Compound; Space group; Method; CIELAB lightness; Colour parameter a*; CIE 1976 b* coordinate; C* value in CIELAB color space
Pt3B; P2221; DFT (r2SCAN); 80; 1; 4; 4